Calculated properties

Au3 Pd5 (I4/mmm) / SevenNet-l3i5 (machine-learned potential) / conventional cell volume 262.1 Å³ / number of formula units Z 2
C2 Hf3 Mg1 (P6_3/mmc) / r2SCAN meta-GGA / unit cell volume 196.6 Å³ / number of atoms in the cell 12
Cl4 S1 W1 (P-1) / rev-vdW-DF2 / unit cell volume 302.8 Å³ / number of atoms in the cell 12
Cl3 Cs1 Li2 (Cmcm) / r2SCAN meta-GGA / cell volume (24 atoms) 640.4 Å³ / volume per atom 26.68 Å³
ZrPd3B (Pm-3m) / rSCAN / unit cell volume (Z = 1) 75.36 Å³
Br3 Gd2 N1 (P-1) / PBE+U / conventional cell volume (Z = 4) 697.9 Å³
Ge2 N1 P3 (P2_1) / PET-OMAD-S (machine-learned potential) / unit cell volume 193.7 Å³ / number of formula units Z 2
In1 K1 Te2 (I4/mcm) / DFT (PBE) / volume of the conventional unit cell 574.5 Å³ / number of atoms in the cell 16
Ag3 S2 Ta1 Te2 (C2) / mBEEF / unit cell volume (16 atoms) 446.3 Å³ / volume per atom 27.89 Å³
Bi2 Ge1 S2 Te2 (I-4m2) / DFT (PBEsol) / unit cell volume 405.9 Å³ / number of formula units Z 2 / volume per atom 28.99 Å³
Pb2S3 (R-3) / vdW-DF-C09 / unit cell volume (hexagonal axes, 30 atoms) 805.2 Å³ / volume per atom 26.84 Å³
C4 Mo1 V3 (I4/mmm) / DFT (PBEsol) / cell volume 292.0 Å³ / number of formula units Z 4
B2 Cr2 Mn3 (C2/c) / DFT (PBE) / unit-cell volume 266.3 Å³ / number of formula units Z 4 / volume per atom 9.510 Å³
C5 Hf2 Lu4 (P-3m1) / r2SCAN meta-GGA / unit cell volume (11 atoms) 169.4 Å³
GeCrTe3 (R-3) / MACE-MPA-0+D3(BJ) (machine-learned potential) / cell volume V (hexagonal axes, 30 atoms) 800.3 Å³
As1 Sb1 Se1 Te2 (R3m) / SCAN+rVV10 / conventional cell volume (hexagonal axes, Z = 6) 845.9 Å³